formula & symmetry & measured & theory & remark & result \\
\hline
monoclinic Fe$_{3}$CoAs$_{4}$ & #11 & - & r2SCAN & - & calculated density 7.96 g/cc; E$_{hull}$ (compound itself excluded from the hull) 55 meV atom⁻¹; cohesive energy of the solid 3.89 eV/atom; DOS(E$_{F}$) 0.20 per eV per atom \\
orthorhombic W$_{2}$IrB$_{2}$ & #58 & - & r2SCAN & - & calculated density 17.18 g/cc; E$_{hull}$ (compound itself excluded from the hull) 55 meV atom⁻¹; cohesive energy of the solid 7.41 eV/atom; DOS(E$_{F}$) 0.39 per eV per atom \\
La6AlTe2 & P-62m & - & r²SCAN+rVV10 & - & calculated density 6.40 g/cc \\
trigonal Ti$_{2}$Ga$_{2}$N & #164 & - & r2SCAN & - & calculated density 5.90 g/cc; E$_{hull}$ (compound itself excluded from the hull) 49 meV atom⁻¹; cohesive energy of the solid 5.00 eV/atom; DOS(E$_{F}$) 0.42 per eV per atom \\
delafossite copper aluminum dioxide & #166 & density 5.104 g/cm³ (rhombohedral, X-ray) & r2SCAN & - & calculated density 5.14 g/cc; E$_{hull}$ (compound itself excluded from the hull) -27 meV atom⁻¹; cohesive energy of the solid 5.58 eV/atom \\
tetragonal SrPr$_{4}$Sn$_{15}$ & #123 & - & OFR2 & - & calculated density 7.58 g/cc; DOS(E$_{F}$) 0.56 per eV per atom \\
monoclinic lithium metavanadate & #15 & density 3.005 g/cm³ (single crystal, Archimedes) & r2SCAN & - & calculated density 3.03 g/cc \\
β-mercury(II) sulfide & #216 & density 7.7 g/cm³ (zincblende, 300 K), cohesive energy 95 kcal/mol (four-coordinate structure) & r²SCAN+rVV10 & - & calculated density 7.54 g/cc; cohesive energy of the solid 2.09 eV/atom; DOS(E$_{F}$) 0.004 per eV per atom \\
ScInTe3 & Cmc21 & - & rev-vdW-DF2 & - & calculated density 5.68 g/cc; DOS(E$_{F}$) 0.178 per eV per atom \\
amorphous Hf39Zr36La25 oxynitride with 40% N & - & - & r²SCAN+rVV10 & a learned potential made the glass & mass density (ρ) 7.29 g/cc \\
beta-dinickel diphosphate & - & density 4.1698 g/cm³ (β, single crystal, 853 K, X-ray density, high-temperature Weissenberg X-ray) & r²SCAN+U & - & calculated density 4.18 g/cc; E$_{hull}$ (compound itself excluded from the hull) 10 meV atom⁻¹ \\
Na12Li3Nb4O16 & I-43m & - & r2SCAN & - & calculated density 3.92 g/cc; cohesive energy of the solid 4.62 eV/atom \\
a-Fe$_{0.52}$Co$_{0.34}$B$_{0.14}$ & - & - & r2SCAN & a learned potential made the glass & mass density (ρ) 7.85 g/cc \\
orthorhombic HfCoGe & #62 & - & r2SCAN & - & calculated density 11.4 g/cc \\
melt-quenched amorphous Al$_{0.68}$Hf$_{0.19}$Si$_{0.13}$O$_{1.66}$ & - & - & r²SCAN+rVV10 & a learned potential made the glass & mass density (ρ) 4.39 g/cc \\
orthorhombic LaVSb$_{3}$ & #57 & - & r²SCAN+rVV10 & - & calculated density 7.13 g/cc; E$_{hull}$ (compound itself excluded from the hull) -1 meV atom⁻¹; cohesive energy of the solid 4.25 eV/atom; DOS(E$_{F}$) 0.41 per eV per atom \\